Calculated properties

We ran rev-vdW-DF2 on Zr4O (space group Pm-3m) and found that its lowest zone-centre optic mode frequency (negative when imaginary) is 152.5 cm-1.

We ran r²SCAN on Eu2O2Se (space group P-3m1) (ε = -3% along [11-20], all other strain components zero) and found that its lowest zone-centre optic mode frequency (negative when imaginary) is 100.3 cm-1.

We ran GGA-PBEsol on Fr4AuBr3 (space group Cmmm) and found that its lowest zone-centre optic mode frequency (negative when imaginary) is 17.60 cm-1, its ε∞ (isotropic average) is 3.090 and its mean long-wavelength refractive index is 1.758.

When SrCa3Ge4 (space group Cm) (+2% uniaxial strain along [100], other dimensions held) is calculated with r²SCAN, the lowest zone-centre optic mode frequency (negative when imaginary) is 79.38 cm-1.

We ran HSE on La2GaAl2Ge (space group P-6m2) (+1% biaxial strain in the (0001) plane) and found that its lowest zone-centre optic mode frequency (negative when imaginary) is 42.42 cm-1.

When InGa2AlAs4 (space group I-4) is calculated with DFT-LDA, the lowest zone-centre optic mode frequency (negative when imaginary) is 69.75 cm-1.

We ran Stillinger-Weber (force field) on Zn3HgSe4 (space group Pmm2) and found that its lowest zone-centre optic mode frequency (negative when imaginary) is 57.08 cm-1.

We ran vdW-DF3-opt1 on Ta2MoNi (space group P4/mmm) and found that its lowest zone-centre optic mode frequency (negative when imaginary) is 94.58 cm-1.

When Ga3AlP2Sb2 (space group Cmm2) (+1.5% uniaxial strain along [001]) is calculated with B3LYP, the lowest zone-centre optic mode frequency (negative when imaginary) is 77.36 cm-1.

We ran r²SCAN on CsKO2Cl (space group Cm) and found that its lowest zone-centre optic mode frequency (negative when imaginary) is 39.73 cm-1.

When Y2ScInN4 (space group Cmmm) (at 2 GPa) is calculated with r²SCAN, the lowest zone-centre optic mode frequency (negative when imaginary) is 94.51 cm-1.

When Na2ThAs2 (space group P-3m1) is calculated with PBEsol+D4+SOC, the lowest zone-centre optic mode frequency (negative when imaginary) is 111.5 cm-1.

When Ag3NbSeTe3 (space group R3m) is calculated with MACE-MPA-0+D3(BJ) (machine-learned potential), the lowest zone-centre optic mode frequency (negative when imaginary) is 16.78 cm-1.

When Na2CuAsTe4 (space group I-42m) is calculated with r²SCAN, the lowest zone-centre optic mode frequency (negative when imaginary) is 34.59 cm-1.

We ran SOGGA on Mg3TiAg4 (space group P4/mmm) and found that its lowest zone-centre optic mode frequency (negative when imaginary) is 51.95 cm-1.

We ran GGA-PBEsol on TlBiS2 (space group R-3m) (at 0.5 gigapascals) and found that its lowest zone-centre optic mode frequency (negative when imaginary) is 45.29 cm-1.

When AuCuS (space group Cmcm) is calculated with r²SCAN, the lowest zone-centre optic mode frequency (negative when imaginary) is 42.19 cm-1.

We ran GGA-PBEsol on Ga7P4Sb3 (space group R3m) and found that its lowest zone-centre optic mode frequency (negative when imaginary) is 30.58 cm-1.

When MgIrRhAl (space group F-43m) is calculated with HSE, the lowest zone-centre optic mode frequency (negative when imaginary) is 189.1 cm-1.

When Ge6S5Se (space group C2/m) is calculated with r²SCAN, the lowest zone-centre optic mode frequency (negative when imaginary) is -135.6 cm-1.

When NiAgIn4 (space group P4/mmm) is calculated with HSE, the lowest zone-centre optic mode frequency (negative when imaginary) is 69.51 cm-1.

We ran GGA-PBEsol on Ca6HfS8 (space group Fm-3m) and found that its lowest zone-centre optic mode frequency (negative when imaginary) is 92.04 cm-1, its ε∞ (isotropic average) is 5.294, its lattice thermal conductivity (κxx + κyy + κzz)/3 at 300 K is 5.783 W m⁻¹ K⁻¹, its directionally averaged lattice thermal conductivity at 300 K without isotope scattering is 5.886 W m⁻¹ K⁻¹, its mean long-wavelength refractive index is 2.301 and its optical anisotropy Δn (ne − no) is 0.000.

We ran GGA-PBEsol on Li3SeO4F (space group P-43m) and found that its lowest zone-centre optic mode frequency (negative when imaginary) is -167.6 cm-1, its ε∞ (isotropic average) is 2.887, its mean long-wavelength refractive index is 1.699 and its optical anisotropy Δn (ne − no) is 0.000.

We ran r²SCAN on Cs2Ag2SeTe (space group P4mm) (on the lattice of Cs2Na2SeTe) and found that its lowest zone-centre optic mode frequency (negative when imaginary) is 14.30 cm-1.